First-principles data

crystal & space group & case & theory & remark & result \\
\hline
Pd5Pt2Au & C2/m & - & r2SCAN & - & palladium 4d density of states at the Fermi energy per eV per palladium atom 1.33; platinum 5d density of states at the Fermi energy per eV per platinum atom 1.84; gold 5d density of states at the Fermi energy per eV per gold atom 0.45 \\
monoclinic scandium hafnium phosphide (Sc$_2$HfP$_3$) & C2/m & - & r2SCAN & - & Re ε$_r$ at 633 nm wavelength 7.3; imaginary relative permittivity (2nk) at 633 nm 8.3 \\
monoclinic lanthanum tantalum oxide (LaTa$_3$O$_9$) & C2/m & electron transport & HSE06+SOC & - & (PF/τ)_max (300 K) 9.3 ×10¹⁰ W/(m K² s); (PF/τ)_max (600 K) 24 ×10¹⁰ W/(m K² s); (PF/τ)_max (900 K) 37 ×10¹⁰ W/(m K² s) \\
orthorhombic calcium scandium gallium sulfide (Ca$_2$ScGaS$_5$) & Cmc2$_1$ & - & r2SCAN & - & highest polar LO phonon frequency 423 cm^-1 \\
M'-LuTaO4 & P2/c & - & r2SCAN & - & E$_f$ -3.52 eV per atom \\
NiAs-type lanthanum monoiodide & - & - & r2SCAN+rVV10 & - & rms vibrational amplitude of lanthanum along a single axis at T = 0 K 0.037 angstrom; rms vibrational amplitude of iodine along a single axis at T = 0 K 0.039 angstrom \\
orthorhombic sodium manganese chromium selenide (NaMn$_3$CrSe$_5$) & Ama2 & - & r2SCAN & - & maximum altermagnetic spin splitting 0.40 eV; mean altermagnetic spin-splitting energy ⟨ΔE⟩ 0.084 eV; altermagnetic (AM) stabilisation energy ΔE = min(E$_{non}$-AM) − min(E$_{AM}$) 10.5 meV per magnetic atom \\
monoclinic yttrium zinc fluoride (YZnF$_5$) & C2/c & - & r2SCAN & - & energy above hull (E$_{hull}$) 65 meV per atom; cohesive energy per atom 5.04 eV per atom; calculated density 4.08 g/cm3 \\
monoclinic Ag$_2$SiTe$_3$ & Cc & - & HSE06+SOC & - & S (undoped, τ ∝ 1/DOS, 600 K) -752 uV/K; S (undoped, τ ∝ 1/DOS, 900 K) -496 uV/K \\
monoclinic magnesium zinc sulfide (Mg$_2$ZnS$_3$) & Cc & sulfur vacancy defect, at (0.38, 0.08, 0.13), Wyckoff 4a & r2SCAN with HSE06 band edges & - & free-to-bound emission linewidth at 300 K (hole capture in charge state 0) 0.65 eV \\
triclinic strontium manganese nitride (Sr$_4$MnN$_4$) & P$\bar{1}$ & - & r2SCAN shifted to the HSE06 gap & - & theoretical absorption onset energy minus bandgap 0.23 eV; direct absorption edge (α = 10 μm⁻¹) 1.08 eV; direct absorption coefficient at 589 nm 17 per μm; photovoltaic efficiency limit of a 0.5 μm film from direct optical transitions 18.4 % \\
orthorhombic Mg$_7$SiN$_6$ & Ibam & calculated at 300 K & r2SCAN & - & cubic anharmonic force as a percentage of the harmonic force at classical thermal displacements 15; percentage contribution of four-phonon processes to the scattering of heat-carrying phonons 8; off-diagonal contribution to lattice thermal conductivity in percent 11 \\
cubic Ir$_3$PtSn$_8$ intermetallic & Pm$\bar{3}$m & - & PBEsol & - & lowest Γ-point phonon frequency excluding acoustic modes (imaginary reported as negative) 81.56 cm^-1 \\
triclinic magnesium manganese gallium oxide (MgMn$_2$GaO$_6$) & P1 & - & r2SCAN+U & - & bulk modulus B$_0$ 198 GPa \\
monoclinic Sr$_2$Ca(BO$_3$)$_2$ & C2/m & calculated at 300 K & r2SCAN & - & cubic anharmonic force as a percentage of the harmonic force at classical thermal displacements 14; percentage contribution of four-phonon processes to the scattering of heat-carrying phonons 12; off-diagonal contribution to lattice thermal conductivity in percent 12 \\
(ZrO$_2$)$_{0.451}$(La$_2$O$_3$)$_{0.22}$(HfO$_2$)$_{0.329}$ glass & - & - & r2SCAN+rVV10 & a learned potential made the glass; this method failed its lab check; its conductivities tend to be low & vibrational thermal conductivity at 600 K in the Allen–Feldman model 0.941 W/(m K) \\
orthorhombic ScCo intermetallic & Cmcm & - & r2SCAN & - & Neel temperature 419 K; T$_{MF}$ 1150 K; Weiss constant θ 844 K \\
rhombohedral Hf$_2$CS & R3m & - & LDA & - & E$_f$ -1.52 eV per atom \\
tetragonal rhodium iridium oxide (RhIrO$_4$) & I4$_1$md & - & r2SCAN & - & number of electrons in occupied 4d states per Rh atom 7.1; normalized first moment of the occupied Rh 4d projected density of states about E$_F$ -3.45 eV; number of electrons in occupied 5d states per Ir atom 6.6; normalized first moment of the occupied Ir 5d projected density of states about E$_F$ -4.03 eV; number of electrons in occupied 2p states per O atom 4.8; normalized first moment of the occupied O 2p projected density of states about E$_F$ -5.13 eV \\
monoclinic strontium manganese hafnium nitride (SrMnHfN$_3$) & P2$_1$/m & - & HSE06 & - & theoretical electronic band gap 1.17 eV \\
monoclinic rubidium lithium vanadium iodide (Rb$_2$LiVI$_6$) & C2/m & - & r2SCAN+U+rVV10 & - & density of states effective mass for electrons 3.5 m₀; conduction band effective density of states N$_c$ at 300 K 1.6e+20 cm^-3; spacing of the two lowest conduction bands in the spin channel of the CBM 0.92 eV; hole eff. mass 1.1 m₀; hole DOS effective mass 3.1 m₀; hole effective density of states (Nv) at 300 K 1.3e+20 cm^-3 \\
orthorhombic rhodium(III) oxide & Pbcn & manganese-on-rhodium substitution & r2SCAN with HSE06 band edges & further charges may be stable & emission FWHM at 300 K for electron capture in charge state +1 0.26 eV \\
cubic bismuth rhodium sulfide (BiRhS) & P2$_1$3 & calculated at 300 K & r2SCAN & - & ω at 50% κ$_{ph}$ accumulation (100 nm grains) 58 cm^-1; ω at 90% κ$_{ph}$ accumulation (100 nm grains) 93 cm^-1 \\
orthorhombic Gd$_3$Pb$_7$ intermetallic & Cmmm & constrained to the Gd$_3$Sn$_7$ lattice & HSE06 & - & near-Fermi-level density of states (DOS, window half-width ≈ 0.2 eV) 0.352 states/eV per atom; spin polarisation near the Fermi level -2.09 %; highest spin magnetic moment among all atomic sites 7.153 Bohr magnetons \\
bilayer with CaI$_2$ on top of MoSTe & - & - & HSE06 with r2SCAN's spin-orbit shift & - & theoretical energy gap of MoSTe 1.49 eV; theoretical energy gap of CaI$_2$ 4.65 eV \\
Mg2Ga2SeS4 & P-3m1 & - & r2SCAN+rVV10 and r2SCAN & - & average energy of the polar longitudinal-optic modes 39 meV \\
orthorhombic barium yttrium gallium sulfide (Ba$_2$YGaS$_5$) & Cmc2$_1$ & - & HSE06 & - & theoretical electronic band gap 2.66 eV \\
orthorhombic cesium yttrium mercury selenide (CsYHgSe$_3$) & Cmcm & - & PBEsol & - & E$_f$ -1.26 eV per atom \\
monoclinic Sc$_2$Ir$_2$GaAl$_3$ intermetallic & Cm & Ir-193 Mossbauer data & r2SCAN & - & mean isomer shift δ with respect to metallic iridium 1.23 mm/s \\
rhombohedral thallium cadmium telluride (Tl$_2$CdTe$_2$) & R$\bar{3}$m & temperature: 300 & Boltzmann equation in PET-MAD, on a structure that the potential relaxed and DFT didn't & - & mean relative phonon linewidth at 300 K (BTE, machine-learning potential) 12.80 % \\
K6BiF12 & R-3 & - & r2SCAN & - & total spin magnetic moment with spin-orbit coupling 1.00 μB per formula unit \\
monoclinic hafnium zirconium vanadium selenide (Hf$_2$ZrV$_2$Se$_{10}$) & C2/m & nanosheet, 2L & LDA & doubtful & spin polarisation near the Fermi level 84.05 % \\